Calculations on C$_{12}$H$_{10}$Cl$_2$N$_2$S$_2$ (space group P2$_1$/c, monoclinic) with r2SCAN+rVV10 yield a shortest C–H bond length of 1.08 Å, a shortest C–N bond length of 1.27 Å, a nearest-neighbour C–C distance of 1.37 Å, a shortest C–Cl bond length of 1.71 Å and a shortest C–S bond length of 1.72 Å.
Calculations on the NaTaO$_3$ (120)/Pd (111) interface with r2SCAN+rVV10 yield a metal–substrate distance of 1.70 Å.
With HSE06 hybrid DFT, we obtain for NiMgAs$_2$O$_7$ (space group P2$_1$/c, monoclinic) a magnitude of the largest Ni magnetic moment within atomic spheres of 1.71 μ_B.
Calculations on CaMgCo2N2 (space group P-4m2) with DFT (PBEsol) yield a bulk modulus B of 128 GPa.
With r2SCAN meta-GGA, we obtain for chalcopyrite silver indium diselenide (space group I$\bar{4}$2d, tetragonal) a bulk modulus B of 51 GPa. In experiments on it, the bulk modulus is 42 GPa (chalcopyrite).
Calculations on ScMg2CSb (space group P4/mmm) with r2SCAN meta-GGA yield a 5p orbital population per Sb atom (occupied states) of 4.5 and an occupied Sb 5p band center relative to the Fermi level of -3.00 eV.
Calculations on scandium monosilicate (space group I4$_1$/amd, tetragonal) with r2SCAN meta-GGA yield a maximum polar-mode LO frequency ω$_{LO}$ of 1016 cm-1.
Calculations on DyCo(CN)$_6$·4H$_2$O (space group Cmcm, orthorhombic) with r2SCAN+rVV10 yield a shortest O–H bond length of 0.97 Å, a shortest C–N bond length of 1.16 Å, a shortest Co–C bond length of 1.86 Å and a shortest Dy–O bond length of 2.31 Å.
Calculations on Cr$_2$MnK$_3$S$_6$ (space group C2/m, monoclinic) with r2SCAN meta-GGA yield a shortest Mn–S bond length of 2.40 Å, a shortest Cr–S bond length of 2.44 Å and a shortest K–S bond length of 3.08 Å.
With r2SCAN+rVV10, we obtain for Cu$_4$S$_5$ (space group R3m, rhombohedral) a calculated density of 4.57 g/cm3, an energy relative to competing phases of 32 meV/atom, a crystal binding energy relative to isolated atoms of 3.78 eV/atom and a total DOS at the Fermi energy of 0.34 per eV per atom.
With r2SCAN meta-GGA, we obtain for the (110) surface of Ir$_2$BaP$_4$ (space group I4/mmm, tetragonal) a work function φ of 2.71 eV.
Calculations on Rb-site Ba in Tl$_2$Rb$_3$I$_5$ (space group C2/m, monoclinic) (Wyck. 4i, x/a = 0.2, y/b = 0, z/c = 0.8) with r2SCAN+rVV10 with HSE06 band edges (remark: further charges may be stable) yield a photoluminescence linewidth at 300 K for recombination of a valence-band hole with the defect in charge state 0 of 0.54 eV.